First-principles data

formula & space group & functional & electric field gradient (EFG) V$_{zz}$ at chromium nuclei [×10²¹ V/m²] & EFG asymmetry parameter η at the Cr site & abs(C$_{Q}$) for Cr [MHz] & highest NQR transition frequency for Cr [MHz] & electric field gradient (EFG) V$_{zz}$ at rhodium nuclei [×10²¹ V/m²] & EFG asymmetry parameter η at the Rh site \\
\hline
CrRh4 & I4/m & r²SCAN & 0.10 & 0.00 & 0.368 & 0.184 & 0.93 & 0.97 \\